We ran r2SCAN meta-GGA on the lithium osmium tungsten oxide LiOsWO₆ in P321, no. 150 and found that its largest atomic moment is 1.06 μB, its magnetisation is 0.00 T and its lead of parallel spins over the best other order is -203.7 meV per magnetic atom.